DFT results

Within HSEsol, Ag3VO4 [Cc, No. 9] is found to have an enthalpy of formation of -1.11 eV atom⁻¹.
As measured, Sr3(AsO4)2 (R-3m) has a formation enthalpy of -3317.1 kJ/mol (298 K). Within r2SCAN, Sr3(AsO4)2 [R-3m, No. 166] is found to have an enthalpy of formation of -2.52 eV atom⁻¹.
Within r2SCAN, Ba5SrIn3 [P63/mcm, No. 193] is found to have an enthalpy of formation of -0.40 eV atom⁻¹.
Within rev-vdW-DF2, NbSe2 [P63mc, No. 186] is found to have an enthalpy of formation of -0.88 eV atom⁻¹.
Within PBEsol, Ba6Zn5O15 [R32, No. 155] is found to have an enthalpy of formation of -1.67 eV atom⁻¹.
MnFeCo2Pt4 [Pmm2, No. 25] was studied in SevenNet-0 (machine-learned potential), where its enthalpy of formation equals -0.15 eV atom⁻¹.
LaCuNiGe2 [P4/nmm, No. 129] was studied in PBEsol, where its enthalpy of formation equals -0.69 eV atom⁻¹.
Within r2SCAN, Rb2Li2OBr2 [I4/mmm] is found to have an enthalpy of formation of -1.72 eV atom⁻¹.
Within r2SCAN, a random solid solution of Ta0.722Nb0.278Ge2 [P6222, No. 180] is found to have an enthalpy of formation of -0.23 eV atom⁻¹.
Within r2SCAN, TlHBr2 [I4/mcm, No. 140] is found to have an enthalpy of formation of -0.73 eV atom⁻¹.
In the lab, SrMoO4 (I41/a) shows a formation enthalpy of -2.6966 eV/atom (298 K). scheelite-type SrMoO4 [I41/a] was studied in PBE+U, where its enthalpy of formation equals -2.65 eV atom⁻¹.
V2W2C3 [C2/m, No. 12] was studied in mBEEF (remark: doubtful: it includes the strain energy of another functional's geometry), where its enthalpy of formation equals -0.24 eV atom⁻¹.